CuAl5 (space group P4/mmm) | r2SCAN | unit-cell volume (6 atoms) 90.16 Å³
KSb5S8 (space group Pc) | AM05 | unit cell volume (Z = 4) 1468 Å³
In3IrLa (space group I4mm) | N12 | unit-cell volume (10 atoms) 239.1 Å³
GdCuCd (space group P-62m) | CHGNet 0.3.0 (machine-learned potential) | conventional cell volume 193.4 Å³ | number of formula units Z 3 | volume per atom 21.49 Å³
CrCl2 (space group P2_1/c) | r2SCAN+rVV10 | cell volume V (Z = 2) 136.0 Å³ | volume per atom 22.66 Å³
AgLuGe (space group P-62m) | r2SCAN | unit cell volume 176.4 Å³ | number of formula units Z 3
PtAg2Cu (space group Cmmm) | MS-PBEl | volume of the unit cell 121.2 Å³ | number of atoms in the cell 8 | volume per atom 15.15 Å³
ZnMnO2 (space group P-6m2) | MACE-MPA-0 (machine-learned potential) (remark: not the ground state) | cell volume V 50.90 Å³ | number of atoms in the cell 4
TiLi3SbO6 (space group C2) | r2SCAN | cell volume V (Z = 2) 227.7 Å³ | volume per atom 10.35 Å³
WTaO4 (space group Cmmm) | PBE | unit cell volume (Z = 2) 140.1 Å³
TaScN2F2 (space group P-4m2) | PBE | unit cell volume (Z = 1) 69.42 Å³
V5RuGe2 (space group P-4m2) | PBEsol | unit cell volume 103.6 Å³ | number of formula units Z 1
Li6Cl2IBr3 (space group P1) | PBEsol | unit cell volume (Z = 1) 288.3 Å³
Cd4MgS3Te2 (space group Cm) | PET-OMAD-S (machine-learned potential) | unit cell volume 560.6 Å³ | number of formula units Z 2
ScInGa4Al6N12 (space group P1) | LDA | volume of the unit cell (24 atoms) 268.2 Å³
wurtzite ZnTe (space group P63mc) | PBEsol | volume of the conventional unit cell 111.8 Å³ | number of atoms in the cell 4 | volume per atom 27.96 Å³